Computed values

formula & space group & case & functional & result \\
\hline
MgBeSe2 & Cm & neutral Se vacancy (next to 1 Be), 48-atom cell, from the pure elements & r2SCAN meta-GGA & defect formation energy 4.17 eV \\
AcGeN$_5$Th$_2$ & I4/mcm, no. 140 & - & r2SCAN+SOC & r2SCAN band gap with spin-orbit coupling 2.11 eV \\
Rb2B2P2O9 & P-1 & - & r2SCAN shifted to the HSE06 gap & refractive index at 589 nm for light polarized at 16° to a 1.57; RI at 589 nm (close to the ab-plane normal) 1.59; RI at 589 nm (vibration direction 34° from b) 1.59 \\
ZrRuRhGa & F-43m & +2.25% shear strain between [110] and [001] & DFT (PBEsol) & lowest zone-center optical phonon frequency (negative if imaginary) 173.6 1/cm \\
FeHf$_2$P & P2$_1$/m, no. 11 & - & r2SCAN meta-GGA & DOS at E$_F$ 0.40 per eV per atom \\
ordered Ga$_{0.75}$Al$_{0.25}$P & P-43m, no. 215 & antisite phosphorus on the gallium sublattice & HSE06 hybrid DFT & trap level E$_t$ − E$_v$ (+/2+) 1.21 eV; trap depth E$_c$ − E$_t$ (+/2+) 1.09 eV; trap level E$_t$ − E$_v$ (0/+) 1.33 eV; trap depth E$_c$ − E$_t$ (0/+) 0.97 eV; trap level E$_t$ − E$_v$ (-/0) 2.10 eV; trap depth E$_c$ − E$_t$ (-/0) 0.20 eV \\
KNa3Al4Ge4O16 & P21 & - & r2SCAN meta-GGA & electron effective mass m$_n$* (density of states) 0.45 m0; conduction-band effective DOS at 300 K 7.6e+18 cm⁻³; spacing of the two lowest CBs 1.88 eV; hole effective mass 14 m0; m*$_{DOS}$,h 10 m0; effective density of states for holes at T = 300 K 8.1e+20 cm⁻³ \\
PtRhTi$_2$Zn$_2$ & P-6m2, no. 187 & - & HSE06 hybrid DFT & stiffness matrix element C33 293.4 GPa; stiffness matrix element C44 23.19 GPa; ν$_{VRH}$ 0.383; longitudinal sound velocity v$_l$ (polycrystalline) 4.797 km/s; polycrystalline transverse sound velocity 2.087 km/s; θ$_D$ from the mean sound velocity 287.1 K \\
Sr4SnSe5 & I4 & electrons & HSE06+SOC & (PF/τ)_max (300 K) 48 ×10¹⁰ W/(m K² s); (PF/τ)_max (600 K) 75 ×10¹⁰ W/(m K² s); (PF/τ)_max (900 K) 97 ×10¹⁰ W/(m K² s) \\
calcium peroxide (001) (I4/mmm)/molybdenum diselenide (0001) (P6$_3$/mmc) interface & - & - & r2SCAN+rVV10 with HSE06 band edges & valence band lineup (CaO$_2$ measured from MoSe$_2$) -1.12 eV; conduction band lineup (CaO$_2$ measured from MoSe$_2$) 2.59 eV \\
SnBi2ZrO6 & R3 & - & HSE06 hybrid DFT & calculated direct gap E$_g$,dir 2.997 eV \\
AlH$_3$Rb$_3$Sb$_3$Sc$_2$ & R3, no. 146 & - & r2SCAN meta-GGA & calculated band gap 1.84 eV \\